Computed values

Q: What does PBEsol give for Au3CuO8Rb4 (space group Cm, No. 8) (remark: doubtful: it relaxed to a cell whose proportions differ from the given one's by over 8%)?
A: The unit cell volume is 673.3 Å³ and the number of atoms in the cell is 32.